Crystal  Space group  System  Functional  Result
GaN  -  Ti_i  HSE06  zero-phonon line for hole capture in charge state +2 1.79 eV; average phonon energy for hole capture in charge state +2 67 meV; PL band maximum ħω_max for radiative capture of a VBM hole in charge state +2 1.11 eV; PL FWHM (300 K, hole capture, initial charge +2) 0.54 eV
W2NbTaC2  P3m1  -  PBEsol  lowest zone-center optical phonon frequency (negative if imaginary) 76.26 cm-1; 300 K lattice-scattering resistivity in the basal plane 11.86 μΩ cm; phonon resistivity ρph parallel to c at T = 300 K 9.330 μΩ cm; electron-phonon coupling parameter 0.326; electron mean free path at 300 K 10.42 nm
Pt4RhFe5  Pmmm  -  r2SCAN  principal component of the electric field gradient at the rhodium site 1.89 ×10²¹ V/m²; (Vxx − Vyy)/Vzz at the Rh site 0.78
VMg2BiO6  Cmcm  conduction electrons  r2SCAN+SOC  absolute Seebeck coefficient S(T = 600 K) at doping level N = 1e+18 cm⁻³ -661 μV/K; absolute Seebeck coefficient S(T = 600 K) at doping level N = 1e+19 cm⁻³ -463 μV/K; absolute Seebeck coefficient S(T = 600 K) at doping level N = 1e+20 cm⁻³ -265 μV/K; absolute Seebeck coefficient S(T = 600 K) at doping level N = 1e+21 cm⁻³ -75 μV/K